Task: estimate the r2SCAN result for full-Heusler Pd<sub>2</sub>TiSn.
Answer: conventional cell volume 264.8 Å³, number of formula units Z 4 and volume per atom 16.55 Å³

Q: What does r2SCAN+rVV10 give for Cs2InBTe5 [Pc]?
A: The unit cell volume is 727.0 Å³, the number of atoms in the cell is 18 and the volume per atom is 40.39 Å³.

Task: estimate the rev-vdW-DF2 result for TiSi<sub>2</sub>O<sub>6</sub> [C222, orthorhombic].
Answer: unit-cell volume 283.8 Å³ and number of atoms in the cell 18

Q: What does HSE06 give for CsHS [P2<sub>1</sub>/m, monoclinic]?
A: The unit cell volume is 191.4 Å³, the number of atoms in the cell is 6 and the volume per atom is 31.90 Å³.

Task: estimate the HSE06 result for W<sub>2</sub>SiGe [Pmmm, orthorhombic].
Answer: unit cell volume 59.51 Å³, number of formula units Z 1 and volume per atom 14.88 Å³

Q: What does MACE-MPA-0 (machine-learned potential) give for TaMo<sub>3</sub> [R-3m, rhombohedral]?
A: The unit cell volume (hexagonal axes) is 195.7 Å³ and the number of atoms in the cell is 12.

Q: What does r2SCAN give for PrMn2Si2 [I4/mmm]?
A: The unit cell volume is 180.5 Å³ and the number of formula units Z is 2.

Q: What does EAM (force field) give for CoAg<sub>2</sub>Cu [P2/m, monoclinic]?
A: The cell volume is 58.39 Å³, the number of atoms in the cell is 4 and the volume per atom is 14.60 Å³.

Q: What does r2SCAN+rVV10 give for Ni<sub>2</sub>SnTe<sub>3</sub> [Pc, monoclinic]?
A: The volume of the conventional unit cell is 252.5 Å³ and the number of formula units Z is 2.

Task: estimate the SG4 result for Ta<sub>2</sub>Cd [Fmmm, orthorhombic].
Answer: cell volume 220.1 Å³, number of formula units Z 4 and volume per atom 18.34 Å³

Task: estimate the PBEsol+SOC result for U<sub>3</sub>Si [I4/mmm, tetragonal].
Answer: unit cell volume 296.4 Å³, number of formula units Z 4 and volume per atom 18.52 Å³

Task: estimate the r2SCAN result for Sc<sub>2</sub>N [R-3m, rhombohedral].
Answer: unit-cell volume (hexagonal axes, 9 atoms) 143.5 Å³ and volume per atom 15.95 Å³